Compound  Space group  Theory  Mixing enthalpy with respect to C2/m Pb3SSe2 and C2/m Pb3STe2 [meV per atom]
Pb3STeSe  C2  HSE06  11.07